First-principles data

monoclinic ScAgGa (C2/m, No. 12) | r²SCAN | electric field gradient Vzz at Sc: -1.16 ×10²¹ V/m² | scandium electric field gradient (EFG) asymmetry parameter: 0.53 | magnitude of the Sc quadrupole coupling constant: 6.18 MHz | highest pure quadrupole resonance frequency of scandium: 1.29 MHz | electric field gradient Vzz at Ag: 6.94 ×10²¹ V/m² | silver electric field gradient (EFG) asymmetry parameter: 0.34
AgIn2SbTe2 (I-4m2) | r2SCAN+rVV10 | electric field gradient Vzz at Ag: -1.56 ×10²¹ V/m² | silver electric field gradient (EFG) asymmetry parameter: 0.00 | electric field gradient Vzz at In: -3.85 ×10²¹ V/m² | indium electric field gradient (EFG) asymmetry parameter: 0.73 | magnitude of the In quadrupole coupling constant: 71.8 MHz | highest pure quadrupole resonance frequency of indium: 11.4 MHz
cubic AcInF6 (Fm-3m, No. 225) | r²SCAN | electric field gradient Vzz at In: 0.00 ×10²¹ V/m² | electric field gradient Vzz at Ac: 0.00 ×10²¹ V/m² | electric field gradient Vzz at F: 8.11 ×10²¹ V/m² | fluorine electric field gradient (EFG) asymmetry parameter: 0.00
La3ZnAl2 (P4/mmm) | r²SCAN | electric field gradient Vzz at Zn: 0.82 ×10²¹ V/m² | zinc electric field gradient (EFG) asymmetry parameter: 0.00 | magnitude of the Zn quadrupole coupling constant: 2.40 MHz | highest pure quadrupole resonance frequency of zinc: 0.721 MHz | electric field gradient Vzz at Al: -0.96 ×10²¹ V/m² | aluminum electric field gradient (EFG) asymmetry parameter: 0.00
monoclinic Tl(HF)2(AsF6)F2 (P21/c, No. 14) | r2SCAN+rVV10 | electric field gradient Vzz at Tl: 21.9 ×10²¹ V/m² | thallium electric field gradient (EFG) asymmetry parameter: 0.54 | electric field gradient Vzz at As: -4.68 ×10²¹ V/m² | arsenic electric field gradient (EFG) asymmetry parameter: 0.26 | magnitude of the As quadrupole coupling constant: 35.2 MHz | highest pure quadrupole resonance frequency of arsenic: 17.8 MHz
orthorhombic LaMg6Cu6 (Immm, No. 71) | r²SCAN | electric field gradient Vzz at La: 5.19 ×10²¹ V/m² | lanthanum electric field gradient (EFG) asymmetry parameter: 0.07 | magnitude of the La quadrupole coupling constant: 25.9 MHz | highest pure quadrupole resonance frequency of lanthanum: 5.54 MHz
trigonal KMnSbI6 (P312, No. 149) | r2SCAN+U+rVV10 | electric field gradient Vzz at I: 31.9 ×10²¹ V/m² | iodine electric field gradient (EFG) asymmetry parameter: 0.95 | magnitude of the I quadrupole coupling constant: 531 MHz | highest pure quadrupole resonance frequency of iodine: 142 MHz
tetragonal Zr4Cr (I4/m, No. 87) | r²SCAN | electric field gradient Vzz at Zr: 1.86 ×10²¹ V/m² | zirconium electric field gradient (EFG) asymmetry parameter: 0.39 | magnitude of the Zr quadrupole coupling constant: 7.91 MHz | highest pure quadrupole resonance frequency of zirconium: 2.31 MHz | electric field gradient Vzz at Cr: -0.42 ×10²¹ V/m² | chromium electric field gradient (EFG) asymmetry parameter: 0.86
hexagonal YNiZn4 (P-6m2, No. 187) | r²SCAN | electric field gradient Vzz at Y: 4.47 ×10²¹ V/m² | yttrium electric field gradient (EFG) asymmetry parameter: 0.00 | electric field gradient Vzz at Ni: -1.11 ×10²¹ V/m² | nickel electric field gradient (EFG) asymmetry parameter: 0.00 | magnitude of the Ni quadrupole coupling constant: 4.36 MHz | highest pure quadrupole resonance frequency of nickel: 2.18 MHz
triclinic CuU3O10 (P-1, No. 2) | r2SCAN+U | electric field gradient Vzz at Cu: -19.2 ×10²¹ V/m² | copper electric field gradient (EFG) asymmetry parameter: 0.13 | magnitude of the Cu quadrupole coupling constant: 102 MHz | highest pure quadrupole resonance frequency of copper: 51.3 MHz
trigonal AgGaP2Se6 (P-31c, No. 163) | r2SCAN+rVV10 | electric field gradient Vzz at P: -0.21 ×10²¹ V/m² | phosphorus electric field gradient (EFG) asymmetry parameter: 0.00 | electric field gradient Vzz at Se: 42.6 ×10²¹ V/m² | selenium electric field gradient (EFG) asymmetry parameter: 0.42
tetragonal Sc3ZnAl2 (P4/mmm, No. 123) | r²SCAN | electric field gradient Vzz at Zn: 1.67 ×10²¹ V/m² | zinc electric field gradient (EFG) asymmetry parameter: 0.00 | magnitude of the Zn quadrupole coupling constant: 4.93 MHz | highest pure quadrupole resonance frequency of zinc: 1.48 MHz | electric field gradient Vzz at Al: -0.77 ×10²¹ V/m² | aluminum electric field gradient (EFG) asymmetry parameter: 0.00
monoclinic CH8BLiN2O (C2/c, No. 15) | r2SCAN+rVV10 | electric field gradient Vzz at O: 12.6 ×10²¹ V/m² | oxygen electric field gradient (EFG) asymmetry parameter: 0.85 | magnitude of the O quadrupole coupling constant: 7.83 MHz | highest pure quadrupole resonance frequency of oxygen: 2.12 MHz
monoclinic RbTl2NbBr8 (P2/m, No. 10) | r2SCAN+rVV10 | electric field gradient Vzz at Nb: -4.90 ×10²¹ V/m² | niobium electric field gradient (EFG) asymmetry parameter: 0.06 | magnitude of the Nb quadrupole coupling constant: 37.9 MHz | highest pure quadrupole resonance frequency of niobium: 6.32 MHz
cubic MnTeSe (F-43m, No. 216) | r²SCAN | electric field gradient Vzz at Mn: -0.90 ×10²¹ V/m² | manganese electric field gradient (EFG) asymmetry parameter: 0.75 | magnitude of the Mn quadrupole coupling constant: 7.19 MHz | highest pure quadrupole resonance frequency of manganese: 1.98 MHz | electric field gradient Vzz at Te: 3.32 ×10²¹ V/m² | tellurium electric field gradient (EFG) asymmetry parameter: 0.21
GeSi (P-3m1) | r²SCAN | electric field gradient Vzz at Ge: -0.132 ×10²¹ V/m² | germanium electric field gradient (EFG) asymmetry parameter: 0.00 | magnitude of the Ge quadrupole coupling constant: 0.624 MHz | highest pure quadrupole resonance frequency of germanium: 0.104 MHz | electric field gradient Vzz at Si: 0.84 ×10²¹ V/m² | silicon electric field gradient (EFG) asymmetry parameter: 0.00
triclinic Bi2FeGaO6 (P1, No. 1) | r2SCAN+U | electric field gradient Vzz at Fe: -3.10 ×10²¹ V/m² | iron electric field gradient (EFG) asymmetry parameter: 0.49 | electric field gradient Vzz at Ga: -3.60 ×10²¹ V/m² | gallium electric field gradient (EFG) asymmetry parameter: 0.95 | magnitude of the Ga quadrupole coupling constant: 14.9 MHz | highest pure quadrupole resonance frequency of gallium: 8.48 MHz
tetragonal Y2Sc2Si2C (I4/mmm, No. 139) | r²SCAN | electric field gradient Vzz at Si: -0.97 ×10²¹ V/m² | silicon electric field gradient (EFG) asymmetry parameter: 0.00 | electric field gradient Vzz at C: 0.99 ×10²¹ V/m² | carbon electric field gradient (EFG) asymmetry parameter: 0.00
rhombohedral Bi6SeO12 (R-3, No. 148) | r²SCAN | electric field gradient Vzz at Bi: -27.6 ×10²¹ V/m² | bismuth electric field gradient (EFG) asymmetry parameter: 0.87 | magnitude of the Bi quadrupole coupling constant: 282 MHz | highest pure quadrupole resonance frequency of bismuth: 44.0 MHz | electric field gradient Vzz at Se: -0.025 ×10²¹ V/m² | selenium electric field gradient (EFG) asymmetry parameter: 0.00
orthorhombic CaPtZn2Ge (Imm2, No. 44) | r²SCAN | electric field gradient Vzz at Ca: 0.23 ×10²¹ V/m² | calcium electric field gradient (EFG) asymmetry parameter: 0.70 | magnitude of the Ca quadrupole coupling constant: 0.228 MHz | highest pure quadrupole resonance frequency of calcium: 0.046 MHz | electric field gradient Vzz at Ge: 2.76 ×10²¹ V/m²
tetragonal Rb2ClF6 (I4/mmm, No. 139) | r²SCAN | electric field gradient Vzz at Rb: 3.78 ×10²¹ V/m² | rubidium electric field gradient (EFG) asymmetry parameter: 0.00 | magnitude of the Rb quadrupole coupling constant: 12.2 MHz | highest pure quadrupole resonance frequency of rubidium: 6.10 MHz | electric field gradient Vzz at Cl: -52.7 ×10²¹ V/m² | chlorine electric field gradient (EFG) asymmetry parameter: 0.00
LaAgHg (P-6m2) | r²SCAN | electric field gradient Vzz at La: 9.76 ×10²¹ V/m² | lanthanum electric field gradient (EFG) asymmetry parameter: 0.00 | magnitude of the La quadrupole coupling constant: 48.6 MHz | highest pure quadrupole resonance frequency of lanthanum: 10.4 MHz | electric field gradient Vzz at Ag: 15.2 ×10²¹ V/m² | silver electric field gradient (EFG) asymmetry parameter: 0.00
orthorhombic BaCu2AlS4 (I222, No. 23) | r²SCAN | electric field gradient Vzz at S: -7.33 ×10²¹ V/m² | sulfur electric field gradient (EFG) asymmetry parameter: 0.74 | magnitude of the S quadrupole coupling constant: 12.3 MHz | highest pure quadrupole resonance frequency of sulfur: 6.69 MHz
monoclinic Sr2InNpS6 (P21/c, No. 14) | r2SCAN+rVV10 | electric field gradient Vzz at Sr: -3.11 ×10²¹ V/m² | strontium electric field gradient (EFG) asymmetry parameter: 0.36 | magnitude of the Sr quadrupole coupling constant: 23.0 MHz | highest pure quadrupole resonance frequency of strontium: 3.79 MHz | electric field gradient Vzz at In: 3.10 ×10²¹ V/m² | indium electric field gradient (EFG) asymmetry parameter: 0.07